Simulation summary

We ran isotropic Eliashberg theory in r2SCAN on Cu7Be6 (I4/mmm) and found that its r2SCAN-based isotropic Migdal–Eliashberg critical temperature corrected for spin-orbit interaction where applicable is 0.0 K.

We ran isotropic Eliashberg theory in r2SCAN on Li2CuSi2 (I41/amd) (spin-orbit: if heavy) and found that its r2SCAN-based isotropic Migdal–Eliashberg critical temperature corrected for spin-orbit interaction where applicable is 0.0 K.